Crystal  Space group  Case  Method  Remark  (+/0) thermodynamic transition level above the valence band edge [eV]  (+/0) thermodynamic transition level below the conduction band edge [eV]
Sr₅Mo₂N₇  P-1  S atom occupying a N lattice site (S_N), atomic position 2i: 0.47, 0.35, 0.42  r²SCAN with HSE06 band edges  further charges may be stable  1.27  0.82
BaPt₂S₃  P4₁2₁2  S vacancy (V_S), Wyckoff position 8b at (0.17, 0.26, 0.75)  DD-RSH-CAM  further charges may be stable  0.70  1.79
CrVO4-type indium(III) phosphate  Cmcm  S atom occupying an O lattice site (S_O), 8g site at (0.24, 0.47, 0.25)  r²SCAN with HSE06 band edges  -  0.93  3.53
MgTeO₄  P2/c  O self-interstitial (Oᵢ)  HSE06  -  1.17  2.44